- tetragonal NiCaC (space group P42/mmc): SevenNet-0 (machine-learned potential) unit-cell volume 92.09 Å³, number of formula units Z 2
- Hg2TeSe (space group P-4m2): Stillinger-Weber (force field) unit cell volume 123.4 Å³, number of formula units Z 1, volume per atom 30.84 Å³